## tetragonal BeCN2 (space group I-4m2, no. 119), conduction electrons
r2SCAN + SOC results
thermoelectric power at 600 K and a carrier density of 1e+18 cm⁻³: -654 μV/K
thermoelectric power at 600 K and a carrier density of 1e+19 cm⁻³: -457 μV/K
thermoelectric power at 600 K and a carrier density of 1e+20 cm⁻³: -264 μV/K
thermoelectric power at 600 K and a carrier density of 1e+21 cm⁻³: -116 μV/K

## tetragonal ZnSr2Te2F2 (space group P-4m2, no. 115), conduction electrons
HSE06 + SOC results
thermoelectric power at 600 K and a carrier density of 1e+18 cm⁻³: -430 μV/K
thermoelectric power at 600 K and a carrier density of 1e+19 cm⁻³: -241 μV/K
thermoelectric power at 600 K and a carrier density of 1e+20 cm⁻³: -116 μV/K
thermoelectric power at 600 K and a carrier density of 1e+21 cm⁻³: -108 μV/K

## Mg(NO3)2 (space group Pa-3), electrons
r2SCAN + SOC results
remark: The electrons are so heavy that they may hop rather than move in bands, which the calculation assumes
thermoelectric power at 600 K and a carrier density of 1e+18 cm⁻³: -883 μV/K
thermoelectric power at 600 K and a carrier density of 1e+19 cm⁻³: -684 μV/K
thermoelectric power at 600 K and a carrier density of 1e+20 cm⁻³: -486 μV/K
thermoelectric power at 600 K and a carrier density of 1e+21 cm⁻³: -286 μV/K

## orthorhombic SiNF (space group Pmn2_1, no. 31), conduction electrons
HSE06 + SOC results
thermoelectric power at 600 K and a carrier density of 1e+18 cm⁻³: -648 μV/K
thermoelectric power at 600 K and a carrier density of 1e+19 cm⁻³: -450 μV/K
thermoelectric power at 600 K and a carrier density of 1e+20 cm⁻³: -254 μV/K
thermoelectric power at 600 K and a carrier density of 1e+21 cm⁻³: -68 μV/K

## Ti2Pt2InBi (space group I-42d), holes
r2SCAN + SOC results
remark: The undoped crystal's own electrons and holes change the coefficient by 10 μV/K or more up to 10¹⁸ per cm³ at 600 K and up to 10¹⁹ at 900 K, and the second set's often at heavier doping and lower temperature too. Those values hang on the gap, and on giving electrons and holes the same relaxation time
thermoelectric power at 600 K and a carrier density of 1e+18 cm⁻³: 644 μV/K
thermoelectric power at 600 K and a carrier density of 1e+19 cm⁻³: 506 μV/K
thermoelectric power at 600 K and a carrier density of 1e+20 cm⁻³: 310 μV/K
thermoelectric power at 600 K and a carrier density of 1e+21 cm⁻³: 128 μV/K

## trigonal Ga3Pb3Ge2SbO14 (space group P321, no. 150), conduction electrons
HSE06 + SOC results
thermoelectric power at 600 K and a carrier density of 1e+18 cm⁻³: -507 μV/K
thermoelectric power at 600 K and a carrier density of 1e+19 cm⁻³: -311 μV/K
thermoelectric power at 600 K and a carrier density of 1e+20 cm⁻³: -134 μV/K

## Mg3Nb6O11 (space group P-3m1), holes
HSE06 + SOC results
thermoelectric power at 600 K and a carrier density of 1e+18 cm⁻³: 732 μV/K
thermoelectric power at 600 K and a carrier density of 1e+19 cm⁻³: 534 μV/K
thermoelectric power at 600 K and a carrier density of 1e+20 cm⁻³: 340 μV/K
thermoelectric power at 600 K and a carrier density of 1e+21 cm⁻³: 165 μV/K

## luzonite-type In0.25Ga0.75P (space group P-43m, no. 215), hole carriers
r2SCAN + SOC results
thermoelectric power at 600 K and a carrier density of 1e+18 cm⁻³: 631 μV/K
thermoelectric power at 600 K and a carrier density of 1e+19 cm⁻³: 434 μV/K
thermoelectric power at 600 K and a carrier density of 1e+20 cm⁻³: 244 μV/K
thermoelectric power at 600 K and a carrier density of 1e+21 cm⁻³: 88 μV/K

## rhombohedral ordered Cd0.5Zn0.5Se (space group R3m, no. 160), conduction electrons
r2SCAN + SOC results
thermoelectric power at 600 K and a carrier density of 1e+18 cm⁻³: -308 μV/K
thermoelectric power at 600 K and a carrier density of 1e+19 cm⁻³: -135 μV/K
thermoelectric power at 600 K and a carrier density of 1e+20 cm⁻³: -43 μV/K

## monoclinic GaMgAgTe3 (space group Cm, no. 8), hole carriers
r2SCAN + SOC results
remark: The undoped crystal's own electrons and holes change the coefficient by 10 μV/K or more up to 10¹⁸ per cm³ at 600 K and up to 10¹⁹ at 900 K, and the second set's often at heavier doping and lower temperature too. Those values, of which some even have their sign reversed, hang on the gap, and on giving electrons and holes the same relaxation time. r2SCAN usually makes a gap too narrow. HSE06 gives these bands a gap of 0.97 eV
thermoelectric power at 600 K and a carrier density of 1e+18 cm⁻³: 525 μV/K
thermoelectric power at 600 K and a carrier density of 1e+19 cm⁻³: 400 μV/K
thermoelectric power at 600 K and a carrier density of 1e+20 cm⁻³: 208 μV/K
thermoelectric power at 600 K and a carrier density of 1e+21 cm⁻³: 50 μV/K

## monoclinic indium sesquitelluride (space group Cc, no. 9), conduction electrons
HSE06 + SOC results
thermoelectric power at 600 K and a carrier density of 1e+18 cm⁻³: -355 μV/K
thermoelectric power at 600 K and a carrier density of 1e+19 cm⁻³: -188 μV/K
thermoelectric power at 600 K and a carrier density of 1e+20 cm⁻³: -139 μV/K
thermoelectric power at 600 K and a carrier density of 1e+21 cm⁻³: -91 μV/K

## anduoite (ruthenium diarsenide), hole carriers
r2SCAN + SOC results
remark: The undoped crystal's own electrons and holes change the coefficient by 10 μV/K or more up to 10¹⁸ per cm³ at 600 K and up to 10²⁰ at 900 K, and the second set's often at heavier doping and lower temperature too. Those values hang on the gap, and on giving electrons and holes the same relaxation time. r2SCAN usually makes a gap too narrow. HSE06 gives these bands a gap of 0.97 eV
thermoelectric power at 600 K and a carrier density of 1e+18 cm⁻³: 464 μV/K
thermoelectric power at 600 K and a carrier density of 1e+19 cm⁻³: 518 μV/K
thermoelectric power at 600 K and a carrier density of 1e+20 cm⁻³: 332 μV/K
thermoelectric power at 600 K and a carrier density of 1e+21 cm⁻³: 170 μV/K

## TmCuPb (space group P63mc), holes
r2SCAN + SOC results
remark: The undoped crystal's own electrons and holes change the coefficient by 10 μV/K or more up to 10²⁰ per cm³ at 300 K, up to 10²¹ at 600 K and up to 10²¹ at 900 K, and the second set's often at heavier doping and lower temperature too. Those values, of which some even have their sign reversed, hang on the overlap, and on giving electrons and holes the same relaxation time. r2SCAN can close a real gap. In the DFT code and without spin-orbit coupling, HSE06 gives these bands no gap
thermoelectric power at 600 K and a carrier density of 1e+18 cm⁻³: -26 μV/K
thermoelectric power at 600 K and a carrier density of 1e+19 cm⁻³: -26 μV/K
thermoelectric power at 600 K and a carrier density of 1e+20 cm⁻³: -25 μV/K
thermoelectric power at 600 K and a carrier density of 1e+21 cm⁻³: 4 μV/K

## tetragonal Ag2SrF8 (space group I422, no. 97), hole carriers
HSE06 + SOC results
thermoelectric power at 600 K and a carrier density of 1e+18 cm⁻³: 778 μV/K
thermoelectric power at 600 K and a carrier density of 1e+19 cm⁻³: 580 μV/K
thermoelectric power at 600 K and a carrier density of 1e+20 cm⁻³: 383 μV/K
thermoelectric power at 600 K and a carrier density of 1e+21 cm⁻³: 199 μV/K

## orthorhombic dibismuth tritelluride (space group Fmm2, no. 42), conduction electrons
r2SCAN + SOC results
remark: The undoped crystal's own electrons and holes change the coefficient by 10 μV/K or more up to 10¹⁸ per cm³ at 300 K, up to 10¹⁹ at 600 K and up to 10²⁰ at 900 K, and the second set's often at heavier doping and lower temperature too. Those values hang on the gap, and on giving electrons and holes the same relaxation time. r2SCAN usually makes a gap too narrow. HSE06 gives these bands a gap of 0.17 eV
thermoelectric power at 600 K and a carrier density of 1e+18 cm⁻³: -65 μV/K
thermoelectric power at 600 K and a carrier density of 1e+19 cm⁻³: -114 μV/K
thermoelectric power at 600 K and a carrier density of 1e+20 cm⁻³: -98 μV/K

## trigonal SnZnMgF6 (space group P312, no. 149), conduction electrons
r2SCAN + SOC results
thermoelectric power at 600 K and a carrier density of 1e+18 cm⁻³: -532 μV/K
thermoelectric power at 600 K and a carrier density of 1e+19 cm⁻³: -336 μV/K
thermoelectric power at 600 K and a carrier density of 1e+20 cm⁻³: -160 μV/K
thermoelectric power at 600 K and a carrier density of 1e+21 cm⁻³: -92 μV/K